Calculated properties

r2SCAN gives LaCuPO (space group P4/nmm) an unscreened intraband plasma energy of 3.41 eV, a minimum Drude plasma frequency over polarization directions of 0.64 eV, a lowest volume plasmon energy Ep of 1.45 eV, an above-plasmon transparency window width of 0.44 eV, a percentage of solar radiation absorbed by an opaque slab of 63 % and a luminous transmittance of a 10 nm thick film of 58 %. r2SCAN predicts that Ba2Au3GaAl4 (space group P-4m2) has an unscreened intraband plasma energy of 4.29 eV, a minimum Drude plasma frequency over polarization directions of 2.53 eV, a lowest volume plasmon energy Ep of 11.50 eV, a localized surface plasmon resonance quality factor −ε1/ε2 at 633 nm of 0.53, a percentage of solar radiation absorbed by an opaque slab of 37 % and a luminous transmittance of a 10 nm thick film of 29 %. r2SCAN gives SrAu2P (space group I-4m2) an unscreened intraband plasma energy of 3.31 eV, a minimum Drude plasma frequency over polarization directions of 2.82 eV, a lowest volume plasmon energy Ep of 8.80 eV, a percentage of solar radiation absorbed by an opaque slab of 63 %, a luminous transmittance of a 10 nm thick film of 53 % and an energy width ΔE of the hyperbolic window of 0.00 eV. r2SCAN gives ZrRu4Ga3 (space group R-3m) an unscreened intraband plasma energy of 4.25 eV, a minimum Drude plasma frequency over polarization directions of 4.04 eV, a lowest volume plasmon energy Ep of 21.21 eV, a percentage of solar radiation absorbed by an opaque slab of 49 %, a luminous transmittance of a 10 nm thick film of 23 % and an energy width ΔE of the hyperbolic window of 0.00 eV. r2SCAN gives Nd2Zn6Ge3 (space group P-62m) an unscreened intraband plasma energy of 1.86 eV, a minimum Drude plasma frequency over polarization directions of 1.69 eV, a lowest volume plasmon energy Ep of 14.35 eV, a percentage of solar radiation absorbed by an opaque slab of 43 %, a luminous transmittance of a 10 nm thick film of 10 % and an energy width ΔE of the hyperbolic window of 0.00 eV. r2SCAN gives Nb2RuAu (space group I4/mmm) an unscreened intraband plasma energy of 6.19 eV, a minimum Drude plasma frequency over polarization directions of 5.70 eV, a lowest volume plasmon energy Ep of 13.14 eV, a localized surface plasmon resonance quality factor −ε1/ε2 at 633 nm of 0.15, a percentage of solar radiation absorbed by an opaque slab of 36 % and a luminous transmittance of a 10 nm thick film of 13 %. r2SCAN gives ZrMnSn (space group P63/mmc) an unscreened intraband plasma energy of 3.64 eV, a minimum Drude plasma frequency over polarization directions of 2.87 eV, a lowest volume plasmon energy Ep of 16.13 eV, a percentage of solar radiation absorbed by an opaque slab of 48 %, a luminous transmittance of a 10 nm thick film of 27 % and an energy width ΔE of the hyperbolic window of 0.00 eV. r2SCAN gives La2PdGe2 (space group C2/m) an unscreened intraband plasma energy of 1.66 eV, a minimum Drude plasma frequency over polarization directions of 1.10 eV, a lowest volume plasmon energy Ep of 13.36 eV, a percentage of solar radiation absorbed by an opaque slab of 53 %, a luminous transmittance of a 10 nm thick film of 29 % and an energy width ΔE of the hyperbolic window of 0.00 eV. r2SCAN predicts that La3Pd7P4 (space group C2/m) has an unscreened intraband plasma energy of 2.49 eV, a minimum Drude plasma frequency over polarization directions of 1.88 eV, a lowest volume plasmon energy Ep of 14.04 eV, a percentage of solar radiation absorbed by an opaque slab of 52 %, a luminous transmittance of a 10 nm thick film of 28 % and an energy width ΔE of the hyperbolic window of 0.00 eV. r2SCAN predicts that CrFeAl2 (space group Fm-3m) has an unscreened intraband plasma energy of 4.57 eV, a lowest volume plasmon energy Ep of 19.30 eV, a percentage of solar radiation absorbed by an opaque slab of 53 %, a luminous transmittance of a 10 nm thick film of 32 % and an avg. Im ε_inter for λ from 800 to 2500 nm of 13. r2SCAN predicts that NiPtZn2 (space group Pmmn) has an unscreened intraband plasma energy of 6.50 eV, a minimum Drude plasma frequency over polarization directions of 5.53 eV, a lowest volume plasmon energy Ep of 13.61 eV, a localized surface plasmon resonance quality factor −ε1/ε2 at 633 nm of 0.17, a percentage of solar radiation absorbed by an opaque slab of 36 % and a luminous transmittance of a 10 nm thick film of 26 %. r2SCAN predicts that CaRuP (space group P4/nmm) has an unscreened intraband plasma energy of 3.36 eV, a minimum Drude plasma frequency over polarization directions of 3.19 eV, a lowest volume plasmon energy Ep of 17.63 eV, a percentage of solar radiation absorbed by an opaque slab of 53 %, a luminous transmittance of a 10 nm thick film of 33 % and an energy width ΔE of the hyperbolic window of 0.00 eV. r2SCAN gives AgAu5 (space group P4/mmm) an unscreened intraband plasma energy of 8.70 eV, a minimum Drude plasma frequency over polarization directions of 8.02 eV, a localized surface plasmon resonance quality factor −ε1/ε2 at 633 nm of 8.3, a percentage of solar radiation absorbed by an opaque slab of 19 %, a luminous transmittance of a 10 nm thick film of 64 % and an energy width ΔE of the hyperbolic window of 0.00 eV. r2SCAN predicts that NdB2C2 (space group P4/mbm) has an unscreened intraband plasma energy of 5.13 eV, a minimum Drude plasma frequency over polarization directions of 4.91 eV, a lowest volume plasmon energy Ep of 1.61 eV, an above-plasmon transparency window width of 0.00 eV, a percentage of solar radiation absorbed by an opaque slab of 51 % and a luminous transmittance of a 10 nm thick film of 63 %. r2SCAN gives TbOsB4 (space group Pbam) an unscreened intraband plasma energy of 2.99 eV, a minimum Drude plasma frequency over polarization directions of 2.67 eV, a lowest volume plasmon energy Ep of 21.27 eV, a percentage of solar radiation absorbed by an opaque slab of 55 %, a luminous transmittance of a 10 nm thick film of 34 % and an energy width ΔE of the hyperbolic window of 0.00 eV. r2SCAN predicts that Y3Mg3RhIr2 (space group P-62m) has an unscreened intraband plasma energy of 3.35 eV, a minimum Drude plasma frequency over polarization directions of 3.25 eV, a localized surface plasmon resonance quality factor −ε1/ε2 at 633 nm of 0.18, a percentage of solar radiation absorbed by an opaque slab of 40 %, a luminous transmittance of a 10 nm thick film of 22 % and an avg. Im ε_inter for λ from 800 to 2500 nm of 39. r2SCAN predicts that Mg5Pd3Zn (space group P63/mcm) has an unscreened intraband plasma energy of 5.77 eV, a minimum Drude plasma frequency over polarization directions of 5.57 eV, a lowest volume plasmon energy Ep of 11.24 eV, a localized surface plasmon resonance quality factor −ε1/ε2 at 633 nm of 1.6, a percentage of solar radiation absorbed by an opaque slab of 21 % and a luminous transmittance of a 10 nm thick film of 35 %. r2SCAN gives Ba2MgIn3Sn4 (space group P-4m2) an unscreened intraband plasma energy of 4.48 eV, a minimum Drude plasma frequency over polarization directions of 1.03 eV, a lowest volume plasmon energy Ep of 10.88 eV, a percentage of solar radiation absorbed by an opaque slab of 41 %, a luminous transmittance of a 10 nm thick film of 17 % and an energy width ΔE of the hyperbolic window of 0.43 eV. r2SCAN gives Ni4CuZn3 (space group R-3m) an unscreened intraband plasma energy of 5.28 eV, a lowest volume plasmon energy Ep of 14.15 eV, a localized surface plasmon resonance quality factor −ε1/ε2 at 633 nm of 0.58, a percentage of solar radiation absorbed by an opaque slab of 37 %, a luminous transmittance of a 10 nm thick film of 33 % and an energy width ΔE of the hyperbolic window of 0.00 eV. r²SCAN+rVV10 gives LaMg2Bi2 (space group Cmcm) an unscreened intraband plasma energy of 4.19 eV, a minimum Drude plasma frequency over polarization directions of 1.24 eV, a lowest volume plasmon energy Ep of 12.30 eV, a percentage of solar radiation absorbed by an opaque slab of 43 %, a luminous transmittance of a 10 nm thick film of 19 % and an energy width ΔE of the hyperbolic window of 0.62 eV. r2SCAN predicts that SrRhPdP2 (space group I-4m2) has an unscreened intraband plasma energy of 3.62 eV, a minimum Drude plasma frequency over polarization directions of 2.87 eV, a lowest volume plasmon energy Ep of 15.82 eV, a localized surface plasmon resonance quality factor −ε1/ε2 at 633 nm of 0.07, a percentage of solar radiation absorbed by an opaque slab of 49 % and a luminous transmittance of a 10 nm thick film of 40 %. r2SCAN gives Pd2SbO6 (space group P42/mnm) an unscreened intraband plasma energy of 2.22 eV, a minimum Drude plasma frequency over polarization directions of 1.73 eV, a lowest volume plasmon energy Ep of 6.86 eV, a percentage of solar radiation absorbed by an opaque slab of 66 %, a luminous transmittance of a 10 nm thick film of 64 % and an energy width ΔE of the hyperbolic window of 0.00 eV. r2SCAN predicts that Ba4CaMg5 (space group P4/mmm) has an unscreened intraband plasma energy of 3.58 eV, a minimum Drude plasma frequency over polarization directions of 3.28 eV, a lowest volume plasmon energy Ep of 8.45 eV, a localized surface plasmon resonance quality factor −ε1/ε2 at 633 nm of 0.20, a percentage of solar radiation absorbed by an opaque slab of 39 % and a luminous transmittance of a 10 nm thick film of 36 %. r2SCAN predicts that Mg4Ir7Sb6 (space group Im-3m) has an unscreened intraband plasma energy of 2.45 eV, a lowest volume plasmon energy Ep of 18.99 eV, a percentage of solar radiation absorbed by an opaque slab of 53 %, a luminous transmittance of a 10 nm thick film of 23 % and an avg. Im ε_inter for λ from 800 to 2500 nm of 18.